Crystal  Space group  Method  Result
HfW2O8  C2/m  rev-vdW-DF2  unit cell volume 356.5 Å³; number of atoms in the cell 22
Co2SbTe2  P63/mmc  r2SCAN+rVV10  cell volume V (10 atoms) 202.0 Å³
Nb2Ti2BaO6  P4/mmm  DFT (r2SCAN)  conventional cell volume (Z = 1) 138.2 Å³
Pt2CuAg2O6  C2/m  r2SCAN+U  unit cell volume 308.0 Å³; number of atoms in the cell 22
Zn2LiKBr6  C2/c  r2SCAN+rVV10  unit-cell volume (40 atoms) 1224 Å³
CuHfSc2  P4/mmm  DFT (r2SCAN)  cell volume V (Z = 1) 80.34 Å³
ThCr2Si2-type Co2BaAs2  I4/mmm  PET-OMat-S (machine-learned potential)  unit cell volume 199.9 Å³; number of formula units Z 2
rocksalt tantalum(IV) carbide  Fm-3m  r2SCAN+rVV10  cell volume 88.40 Å³; number of formula units Z 4
VNdO3  P21/m  r2SCAN+U  cell volume 238.0 Å³; number of atoms in the cell 20
MgZn3Se4  P3m1  DFT (PBE)  cell volume V (8 atoms) 195.5 Å³
LaIrGe  I41md  DFT (PBEsol)  cell volume V 265.4 Å³; number of formula units Z 4; volume per atom 22.11 Å³
Mg5SrP4  P-3m1  DFT (PBEsol)  conventional cell volume (10 atoms) 209.5 Å³; volume per atom 20.95 Å³